When CuH3IO6·H2O [P212121] is calculated with r2SCAN+rVV10, the stiffness coefficient c11 is 93.7 GPa, the stiffness coefficient c12 is 25.8 GPa, the stiffness coefficient c13 is 47.4 GPa, the stiffness coefficient c22 is 50.5 GPa, the stiffness coefficient c23 is 39.2 GPa and the stiffness coefficient c33 is 140 GPa. We ran r2SCAN on AuNi4Sc5 [P4/mmm, #123] and found that its stiffness coefficient c11 is 173 GPa, its stiffness coefficient c12 is 83.4 GPa, its stiffness coefficient c13 is 93.5 GPa, its stiffness coefficient c33 is 163 GPa, its stiffness coefficient c44 is 46.7 GPa and its stiffness coefficient c66 is 47.2 GPa. When famatinite-type Cu3AsSe4 is calculated with r2SCAN, the stiffness coefficient c11 is 91.7 GPa, the stiffness coefficient c12 is 57.0 GPa, the stiffness coefficient c13 is 57.7 GPa, the stiffness coefficient c33 is 89.2 GPa, the stiffness coefficient c44 is 36.1 GPa and the stiffness coefficient c66 is 35.3 GPa. When Sc3Al [P63/mmc] is calculated with r2SCAN, the stiffness coefficient c11 is 127 GPa, the stiffness coefficient c12 is 41.4 GPa, the stiffness coefficient c13 is 32.9 GPa, the stiffness coefficient c33 is 139 GPa and the stiffness coefficient c44 is 47.0 GPa.